Simulation summary

CuSi in Cmcm / r2SCAN / density ρ: 5.52 g/cm^3 / atomization energy per atom: 4.11 eV per atom / DOS(E_F): 0.249 per eV per atom
Ni3Zn5 in Cmmm / r2SCAN / g(E_F): 0.41 per eV per atom
Zn₂Cu₂Ca₃As₄ in P3̄m1, As vacancy, 2d position, fractional coordinates 1/3, 2/3, 0.39, growth conditions that best promote this defect / r²SCAN with HSE06 band edges (remark: further charges may be stable) / E_form at the VBM (q = +1): 2.13 eV / E_form at the VBM (q = 0): 2.34 eV / E_form at the VBM (q = -1): 2.74 eV
Nb₈LaO₁₄ in Pbam / r2SCAN / shear elastic modulus: 106 GPa / Young modulus: 271 GPa
CuNbGe₂ in P4/nmm / r2SCAN / number of electrons in occupied 4p states per Ge atom: 2.8 / occupied Ge 4p band centre relative to E_F: -4.15 eV
PdTi₃O in Pm3̄m / r2SCAN / logarithmic volume derivative of the magnetic moment: 3.99 / modulus of hydrostatic compression: 182 GPa
Hf₂ON₂ in P2/c / r2SCAN / electron effective mass along an axis tilted 20 degrees from [101]: 1.2 mₑ / electron mass parallel to the b-axis: 1.2 mₑ / electron effective mass along an axis tilted 2 degrees from [101̄]: 1.8 mₑ
In₂ZnIr₃ in P4/mmm / r2SCAN / calculated band gap in the presence of spin-orbit coupling: 0.00 eV
CuHf₂Si₄(041) in Cmcm / PBEsol / work function Φ: 4.84 eV
BeRaSiO₄ in Cm / r2SCAN / calculated minimum direct band gap: 4.70 eV / calculated band gap in the presence of spin-orbit coupling: 4.70 eV
Na2In2SiS6 in Cc, on the r2SCAN structure / QSGW with the vertex / calculated E_gap: 4.50 eV [measured: band gap = 3.27 eV (monoclinic)]
V2Rh3 in Immm, at 12 GPa / HSE06 / mean atomic volume: 12.8 Å³ per atom
Cd₃ZnTe₃Se in R3m / PBEsol / lowest optical-branch frequency at the BZ center (negative for an imaginary mode): 35.22 1/cm
ScCu₂YS₄ in Pm / r2SCAN / ion-clamped dielectric constant (r²SCAN): 8.50
Ta3Ti3Ge2 in R32, 1 + 1 superlattice / rSCAN / density of states within about 0.4 eV of the Fermi energy: 1.164 states/eV per atom
CuSrF₅ in C2/c / r2SCAN / energy above the convex hull: 12 meV/atom / atomization energy per atom: 4.20 eV per atom / density ρ: 3.83 g/cm^3
C₂₄H₂₄I₂S₂Si₂ in P1̄ / r²SCAN+rVV10 / electric field gradient V_zz at I: 109 ×10²¹ V/m² / EFG asymmetry parameter η at the I site: 0.08 / absolute value of eQV_zz/h at the iodine nucleus: 1809 MHz / highest pure quadrupole resonance frequency of iodine: 542 MHz
Ga₂InCa₄ in R3̄m / r2SCAN / ε_2^inter(0.5 eV): 57 / ε_2^inter(0.75 eV): 36 / ε_2^inter(1 eV): 27 / ε_2^inter(1.25 eV): 36 / ε_2^inter(1.5 eV): 24 / ε_2^inter(2 eV): 16
CuO in P4₂/mmc / GW (G0W0 from r²SCAN) / quasiparticle renormalization factor Z at the VBM: 0.66 / renormalisation factor Z at the conduction-band minimum: 0.63
IrSbS in Pbca, P incorporated on the S sublattice, in the growth limit that most favours this defect / r²SCAN with HSE06 band edges / formation energy ΔE_f with the Fermi level at the center of the bandgap: 0.77 eV
PdNiS₃ in P2₁/m / r²SCAN+rVV10 / formation enthalpy: -0.33 eV per atom
Fe5RhIr6 in Cmmm / r2SCAN / mean atomic volume: 13.4 Å³ per atom
Ba2CaSi4B2O14 in I-42m / PBE0 / calculated minimum direct band gap: 7.44 eV / density ρ: 3.62 g/cm^3 / E_compound − E_competing phases: -16 meV/atom
KCr2HfO8 in C2/m / r²SCAN+U / site-resolved magnetic moment (Cr): 0.44 μB